DFT results

At the DFT-LDA level, wurtzite indium arsenide (#186) (+1.6% (10-10) biaxial strain) shows an energy difference ΔE with respect to the unstrained lattice of 4.544 meV per atom and an average in-plane stress (tensile positive) of 1.690 GPa.

At the MACE-MPA-0 (machine-learned potential) level, Al2C4Ti3W3 (#156) ([0001] axis strained uniaxially by +1.6%) shows an energy difference ΔE with respect to the unstrained lattice of 3.495 meV per atom and a uniaxial tensile stress (negative in compression) of 5.753 GPa.

At the PET-OMat-S+D3(BJ) (machine-learned potential) level, Ba3HfO9TiZr (#156) (+1% (0001) biaxial strain) shows an energy difference ΔE with respect to the unstrained lattice of 2.867 meV per atom and an average in-plane stress (tensile positive) of 3.202 GPa.

At the PET-OMat-S (machine-learned potential) level, AsLa6P3Se2 (#5) (+0.8% (100) biaxial strain) shows an energy difference ΔE with respect to the unstrained lattice of 1.125 meV per atom and an average in-plane stress (tensile positive) of 0.795 GPa.

At the MACE-MPA-0 (machine-learned potential) level, RhIn2 (Cmc21) (-1.5% uniaxial strain along [001]) shows an energy difference ΔE with respect to the unstrained lattice of 0.850 meV per atom and a uniaxial tensile stress (negative in compression) of -0.796 GPa.

According to r²SCAN, BC8 silicon ((001) biaxial strain, ε_∥ = -2.4%, ε_⊥ = 0) has an energy difference ΔE with respect to the unstrained lattice of 16.44 meV per atom and an average in-plane stress (tensile positive) of -6.116 GPa.

According to GGA-PBEsol, Cl3Cs2Tl (#71) (+1.5% (001) biaxial strain) has an energy difference ΔE with respect to the unstrained lattice of 1.350 meV per atom and an average in-plane stress (tensile positive) of 0.375 GPa.

At the GGA-PBEsol level, BrCl2Rb (#166) ((0001) biaxial strain, ε_∥ = +2%, ε_⊥ = 0) shows an energy difference ΔE with respect to the unstrained lattice of 0.938 meV per atom and an average in-plane stress (tensile positive) of 0.576 GPa.

According to GGA-PBEsol, ordered Sn0.2Ge0.8Se (#12) ([100] axis strained uniaxially by -1%) has an energy difference ΔE with respect to the unstrained lattice of 0.556 meV per atom and a uniaxial tensile stress (negative in compression) of -0.747 GPa.

According to PET-OMat-S+D3(BJ) (machine-learned potential), GeBiTe2Se (C2) (+1% biaxial strain in the (001) plane, other dimensions held) has an energy difference ΔE with respect to the unstrained lattice of 1.471 meV per atom and an average in-plane stress (tensile positive) of 0.712 GPa.

According to r²SCAN, monoclinic zirconium molybdate (#15) ([100] axis strained uniaxially by +2%) has an energy difference ΔE with respect to the unstrained lattice of 1.509 meV per atom and a uniaxial tensile stress (negative in compression) of 1.882 GPa.

At the PET-OMAD-S+D3(BJ) (machine-learned potential) level, AlBiHfPt2Zr (#82) ([001] axis strained uniaxially by -2%) shows an energy difference ΔE with respect to the unstrained lattice of 4.182 meV per atom and a uniaxial tensile stress (negative in compression) of -3.311 GPa.

According to vdW-DF, α-magnesium sesquicarbide (-2.4% (001) biaxial strain) has an energy difference ΔE with respect to the unstrained lattice of 9.482 meV per atom and an average in-plane stress (tensile positive) of -4.759 GPa.

At the PET-OMat-S (machine-learned potential) level, Ag2NiO4Pt (#10) (+3% [010] uniaxial strain, lateral dimensions fixed) shows an energy difference ΔE with respect to the unstrained lattice of 7.079 meV per atom and a uniaxial tensile stress (negative in compression) of 5.393 GPa.

At the r²SCAN level, PbGeSeO6 (P312) (+1.5% uniaxial strain along [0001]) shows an energy difference ΔE with respect to the unstrained lattice of 0.906 meV per atom and a uniaxial tensile stress (negative in compression) of 1.874 GPa.

According to BEEF-vdW, BrH3S (#160) ([1-100] axis strained uniaxially by -1.5%) (remark: doubtful: it relaxed to a cell whose proportions differ from the given one's by over 8%) has an energy difference ΔE with respect to the unstrained lattice of 0.084 meV per atom and a uniaxial tensile stress (negative in compression) of -0.154 GPa.

According to PET-OMAD-S (machine-learned potential), Mg2Sc2Pt3 (R-3m) (+3% biaxial strain in the (0001) plane) has an energy difference ΔE with respect to the unstrained lattice of 19.43 meV per atom and an average in-plane stress (tensile positive) of 5.528 GPa.

At the r²SCAN level, ordered In0.75Ga0.25Sb (#121) ([110] axis strained uniaxially by -1%) shows an energy difference ΔE with respect to the unstrained lattice of 0.721 meV per atom and a uniaxial tensile stress (negative in compression) of -0.671 GPa.

At the r²SCAN level, Be2HgS4Zn (#111) ((001) biaxial strain, ε_∥ = +1%, ε_⊥ = 0) shows an energy difference ΔE with respect to the unstrained lattice of 1.945 meV per atom and an average in-plane stress (tensile positive) of 1.671 GPa.

According to PET-OMat-S (machine-learned potential), Co2Fe3 (#12) (-2.4% (001) biaxial strain) has an energy difference ΔE with respect to the unstrained lattice of 15.62 meV per atom and an average in-plane stress (tensile positive) of -9.448 GPa.

At the HSEsol level, Ag5In4Ni (#12) (+2.4% (001) biaxial strain) (remark: doubtful) shows an energy difference ΔE with respect to the unstrained lattice of 7.020 meV per atom.

At the rVV10 level, Ca2In2S5 (#164) (-1.6% (0001) biaxial strain) shows an energy difference ΔE with respect to the unstrained lattice of 3.804 meV per atom and an average in-plane stress (tensile positive) of -1.520 GPa.

At the TM level, β-tellurium trioxide (-1% (0001) biaxial strain) shows an energy difference ΔE with respect to the unstrained lattice of 1.414 meV per atom and an average in-plane stress (tensile positive) of -1.613 GPa.

According to GGA-PBEsol, NaGaO2 (R-3m) (+3% biaxial strain in the (0001) plane, other dimensions held) has an energy difference ΔE with respect to the unstrained lattice of 19.55 meV per atom and an average in-plane stress (tensile positive) of 9.806 GPa.

According to GGA-PBEsol, Ba5V5O14 (P-3m1) (+1% biaxial strain in the (0001) plane) (remark: doubtful) has an energy difference ΔE with respect to the unstrained lattice of 1.655 meV per atom and an average in-plane stress (tensile positive) of 2.014 GPa.

At the r²SCAN level, tetragonal LaVO4 (I41/amd) (-2% uniaxial strain along [100]) shows an energy difference ΔE with respect to the unstrained lattice of 3.805 meV per atom and a uniaxial tensile stress (negative in compression) of -3.870 GPa.

According to r²SCAN, Hg3MgSeTe3 (#160) (+0.8% (0001) biaxial strain) has an energy difference ΔE with respect to the unstrained lattice of 0.974 meV per atom and an average in-plane stress (tensile positive) of 0.579 GPa.

According to PET-OMAD-S (machine-learned potential), Nb2Ru3Sn2 (#160) ([1-100], [11-20] shear strain component = +0.75%) has an energy difference ΔE with respect to the unstrained lattice of 0.259 meV per atom and a shear stress of 0.622 GPa.

According to r²SCAN, NbN (niobium nitride) (#109) ((001) biaxial strain, ε_∥ = +2.4%, ε_⊥ = 0) has an energy difference ΔE with respect to the unstrained lattice of 31.86 meV per atom and an average in-plane stress (tensile positive) of 18.71 GPa.

At the GGA-PBEsol level, F2HTl (#166) ([0001] axis strained uniaxially by +1%) shows an energy difference ΔE with respect to the unstrained lattice of 0.092 meV per atom and a uniaxial tensile stress (negative in compression) of 0.157 GPa.

At the r²SCAN level, CdNa2STe (#156) ([1-100], [0001] shear strain component = +3.38%) shows an energy difference ΔE with respect to the unstrained lattice of 1.411 meV per atom and a shear stress of 0.510 GPa.

According to BEEF-vdW, CdMgSSe (#25) ((010) biaxial strain, ε_∥ = +1.6%, ε_⊥ = 0) has an energy difference ΔE with respect to the unstrained lattice of 4.047 meV per atom and an average in-plane stress (tensile positive) of 1.652 GPa.